DFT results

F-43m AlAs(100) on Fm-3m BaS(100) | r²SCAN+rVV10 | work of separation (WoS): 0.69 J/m² | shortest film–substrate distance: 2.21 Å | interfacial dipole: 0.90 eV